Computed values

Within HSE06+SOC, BaB6 (space group Pm-3m) is found to have an undoped Seebeck coefficient at 300 K in the density-of-states scattering model of -378 uV/K, an undoped Seebeck coefficient at 600 K in the density-of-states scattering model of -252 uV/K and an undoped Seebeck coefficient at 900 K in the density-of-states scattering model of -214 uV/K.
Sr3GeN3 (space group R-3) was studied in HSE06+SOC, where its undoped Seebeck coefficient at 600 K in the density-of-states scattering model equals -508 uV/K and its undoped Seebeck coefficient at 900 K in the density-of-states scattering model equals -371 uV/K.
gamma′-GaSe was studied in HSE06+SOC, where its undoped Seebeck coefficient at 900 K in the density-of-states scattering model equals -766 uV/K.
Na2ZnGe (space group Cmcm) was studied in HSE06+SOC, where its undoped Seebeck coefficient at 300 K in the density-of-states scattering model equals 41 uV/K, its undoped Seebeck coefficient at 600 K in the density-of-states scattering model equals 32 uV/K and its undoped Seebeck coefficient at 900 K in the density-of-states scattering model equals 20 uV/K.
Within r2SCAN+SOC, CaCd2P2 (space group P-3m1) is found to have an undoped Seebeck coefficient at 900 K in the density-of-states scattering model of -596 uV/K.
TiS3 (space group Cmcm) was studied in HSE06+SOC, where its undoped Seebeck coefficient at 600 K in the density-of-states scattering model equals 283 uV/K and its undoped Seebeck coefficient at 900 K in the density-of-states scattering model equals 171 uV/K.
LaBiO4 (space group P2_1/c) was studied in r2SCAN+SOC (remark: The undoped crystal's own electrons and holes change the coefficient by 10 μV/K or more up to 10¹⁸ per cm³ at 900 K, and the second set's often at heavier doping and lower temperature too. Those values hang on the gap, and on giving electrons and holes the same relaxation time. r2SCAN usually makes a gap too narrow. HSE06 gives these bands a gap of 2.23 eV), where its undoped Seebeck coefficient at 900 K in the density-of-states scattering model equals -743 uV/K.
Within r2SCAN+SOC, YMgGa (space group P-62m) (remark: The undoped crystal's own electrons and holes change the coefficient by 10 μV/K or more up to 10²⁰ per cm³ at 300 K, up to 10²¹ at 600 K and up to 10²¹ at 900 K, and the second set's often at heavier doping and lower temperature too. Those values, of which some even have their sign reversed, hang on the overlap, and on giving electrons and holes the same relaxation time. r2SCAN can close a real gap. HSE06 gives these bands no gap) is found to have an undoped Seebeck coefficient at 300 K in the density-of-states scattering model of 19 uV/K, an undoped Seebeck coefficient at 600 K in the density-of-states scattering model of 23 uV/K and an undoped Seebeck coefficient at 900 K in the density-of-states scattering model of 17 uV/K.
Within r2SCAN+SOC, Li4RhH5 (space group I4/mmm) (remark: The undoped crystal's own electrons and holes change the coefficient by 10 μV/K or more up to 10²¹ per cm³ at 300 K, up to 10²¹ at 600 K and up to 10²¹ at 900 K, and the second set's often at heavier doping and lower temperature too. Those values, of which some even have their sign reversed, hang on the overlap, and on giving electrons and holes the same relaxation time. r2SCAN can close a real gap) is found to have an undoped Seebeck coefficient at 300 K in the density-of-states scattering model of 6 uV/K, an undoped Seebeck coefficient at 600 K in the density-of-states scattering model of 10 uV/K and an undoped Seebeck coefficient at 900 K in the density-of-states scattering model of 12 uV/K.
chalcopyrite ZnSnSb2 was studied in r2SCAN+SOC (remark: The undoped crystal's own electrons and holes change the coefficient by 10 μV/K or more up to 10¹⁸ per cm³ at 300 K, up to 10¹⁹ at 600 K and up to 10²⁰ at 900 K, and the second set's often at heavier doping and lower temperature too. Those values, of which some even have their sign reversed, hang on the gap, and on giving electrons and holes the same relaxation time. r2SCAN usually makes a gap too narrow), where its undoped Seebeck coefficient at 300 K in the density-of-states scattering model equals -82 uV/K, its undoped Seebeck coefficient at 600 K in the density-of-states scattering model equals -60 uV/K and its undoped Seebeck coefficient at 900 K in the density-of-states scattering model equals -51 uV/K.
Within HSE06+SOC, rocksalt YP (space group Fm-3m) is found to have an undoped Seebeck coefficient at 300 K in the density-of-states scattering model of -9 uV/K, an undoped Seebeck coefficient at 600 K in the density-of-states scattering model of -16 uV/K and an undoped Seebeck coefficient at 900 K in the density-of-states scattering model of -20 uV/K.
LiBiPd2O4 (space group P4/nmm) was studied in r2SCAN+SOC (remark: The undoped crystal's own electrons and holes change the coefficient by 10 μV/K or more up to 10¹⁸ per cm³ at 600 K and up to 10¹⁹ at 900 K, and the second set's often at heavier doping and lower temperature too. Those values, of which some even have their sign reversed, hang on the gap, and on giving electrons and holes the same relaxation time. r2SCAN usually makes a gap too narrow. HSE06 gives these bands a gap of 1.66 eV), where its undoped Seebeck coefficient at 300 K in the density-of-states scattering model equals -410 uV/K, its undoped Seebeck coefficient at 600 K in the density-of-states scattering model equals -244 uV/K and its undoped Seebeck coefficient at 900 K in the density-of-states scattering model equals -196 uV/K.